Simulation summary

At the r²SCAN+rVV10 level, tetragonal ordered Mg0.5Zn0.5S (space group P-4m2) shows a hydrostatic piezoelectric coefficient of 0.0 pC/N, a largest piezoelectric shear coefficient of 7.9 pC/N and a largest coupling of a shear thickness vibration of 3.28 %.